Simulation summary

At the r²SCAN+rVV10 level, cubic TcFr₂Cl₆ (Fm3̄m) shows a rms displacement along one axis at 298 K (Fr) of 0.152 Å, a rms displacement along one axis at 298 K (Tc) of 0.131 Å and a rms displacement along one axis at 298 K (Cl) of 0.154 Å. At the r²SCAN level, ilmenite-type CaPbO3 (R-3) (remark: doubtful) shows a hole mass (harmonic mean over directions) of 2.695 m_e. According to PBEsol+DMFT, orthorhombic IrCrSe (Cmcm) (in the CrIrTe lattice) has a largest lasting moment of a d shell in the paramagnet of 0.209 μB, a largest instantaneous moment of a d shell of 2.012 μB and a mass enhancement of the quasiparticles of 1.228. According to linear response in r²SCAN, rhombohedral YTbSe₂ (R3̄m) has an electron-phonon coupling λ of 0.93.